CeHfN2 (P4/mmm, no. 123)
functional: MACE-MPA-0 (machine-learned potential)
unit-cell volume (4 atoms): 55.46 Å³